Computed values

HSE06 gives the Sr-F pair (Sr$_{Zr}$–F$_{i}$) in monoclinic ZrO$_{2}$ in P2$_{1}$/c, no. 14 (remark: Sr_Zr–F_i can rearrange into a lower defect) a metastable trap level E$_{t}$ − E$_{v}$ (−3/−2) of 1.79 eV and a metastable trap depth E$_{c}$ − E$_{t}$ (−3/−2) of 3.41 eV. r2SCAN predicts that the C-vacancy pair (CO–VO) in bixbyite In$_{2}$O$_{3}$ (remark: the host may rearrange around C_O–v_O(+4)) has a metastable trap level E$_{t}$ − E$_{v}$ (+4/+5) of 0.61 eV and a metastable trap level E$_{t}$ − E$_{v}$ (+3/+4) of 1.57 eV. HSE06 predicts that the N-H pair (N$_{O}$–H$_{i}$) in alpha-Al$_{2}$O$_{3}$ has a metastable trap level E$_{t}$ − E$_{v}$ (+2/+3) of 0.63 eV, a metastable trap depth E$_{c}$ − E$_{t}$ (+2/+3) of 7.48 eV, a metastable trap level E$_{t}$ − E$_{v}$ (−2/−1) of 5.35 eV and a metastable trap depth E$_{c}$ − E$_{t}$ (−2/−1) of 2.76 eV. HSE06 gives a H interstitial (H$_{i}$) in m-HfO$_{2}$ a metastable trap level E$_{t}$ − E$_{v}$ (0/+1) of 5.44 eV, a metastable trap depth E$_{c}$ − E$_{t}$ (0/+1) of 0.25 eV, a metastable trap level E$_{t}$ − E$_{v}$ (−1/0) of 2.67 eV and a metastable trap depth E$_{c}$ − E$_{t}$ (−1/0) of 3.02 eV.